DFT results

LiSbS2 (space group C2/c) was studied in r²SCAN, where its total magnetic moment per atom equals 0.0 μB per atom.